Simulation summary

stishovite (SiO2) [P42/mnm] by MACE-MPA-0+D3(BJ) (machine-learned potential) -> energy relative to the P1 structure 37.83 meV/atom